First-principles data

Formula; Symmetry; Method; Result
Sc3Hf4Zr2; P-1, #2; r²SCAN; cell volume (Z = 2) 414.4 Å³
Na4OsN2S; P4/mmm, #123; GGA-PBEsol; "cell volume 129.1 Å³; number of atoms in the cell 8; volume per atom 16.14 Å³"
Ni6InSnBiSb; Pmm2, #25; SevenNet-l3i5 (machine-learned potential); cell volume (Z = 1) 161.8 Å³
InAlTe2; R3m, #160; r²SCAN; cell volume (hexagonal axes, 12 atoms) 344.4 Å³
Mg3RuPd2InGe2; Amm2, #38; r²SCAN; "cell volume 303.0 Å³; number of formula units Z 2"
Sr2CrReO6; Fm-3m, #225; PET-OMat-S (machine-learned potential); cell volume (Z = 4) 495.9 Å³
C16H10HgN4O2; P-1, #2; r2SCAN+D3(BJ); "cell volume (33 atoms) 337.1 Å³; volume per atom 10.22 Å³"
MgCdSe2; Cm, #8; r²SCAN; cell volume (16 atoms) 440.5 Å³
Pt; Fm-3m; MEAM (force field); cell volume (4 atoms) 60.12 Å³
ScUS3; Cmcm, #63; GGA-PBE; cell volume (Z = 4) 416.0 Å³
Ba2GeSi; Amm2, #38; r²SCAN; cell volume (8 atoms) 258.7 Å³
MgHg3ZnTe5; R3m, #160; r2SCAN+SOC; "cell volume (hexagonal axes) 1007 Å³; number of formula units Z 3"
UAl3; I4/mmm; r²SCAN; "cell volume 158.2 Å³; number of atoms in the cell 8; volume per atom 19.77 Å³"
NiPt3Cu12; Im-3m, #229; EAM (force field); cell volume (Z = 2) 373.6 Å³
Si5C; I-4m2, #119; OFR2; cell volume (Z = 2) 197.1 Å³
Zr4AsP; Imma, #74; GGA-PBEsol; "cell volume 447.0 Å³; number of formula units Z 4"
Li3FeN2; Ibam, #72; r²SCAN; cell volume (Z = 4) 220.1 Å³
NiCu; Pm-3m, #221; EAM (force field); cell volume (2 atoms) 24.21 Å³
LiCaBi; Pnma, #62; r2SCANh; "cell volume 311.2 Å³; number of atoms in the cell 12"
Nb4Cr5MnFe2; Amm2; r²SCAN; "cell volume 334.6 Å³; number of atoms in the cell 24"
InGa2O3N; Ima2, #46; HSE06; "cell volume (28 atoms) 317.8 Å³; volume per atom 11.35 Å³"
YGaTe2; Amm2, #38; PET-MAD-S 1.6 (machine-learned potential); "cell volume 218.7 Å³; number of atoms in the cell 8"
InBBi2; R3m; PET-OMAD-S (machine-learned potential); "cell volume (hexagonal axes) 317.5 Å³; number of atoms in the cell 12; volume per atom 26.46 Å³"
Mg2Cd3Te5; R-3m, #166; r2SCAN+SOC; cell volume (hexagonal axes, 30 atoms) 824.7 Å³